Computed values

In the lab, CdDyCsSe3 (Cmcm) shows a band gap of 2.57 eV (single crystal, (010) face). When CdDyCsSe3 in Cmcm is calculated with r2SCAN (remark: 4f levels left out), the computed min. direct gap is 2.67 eV.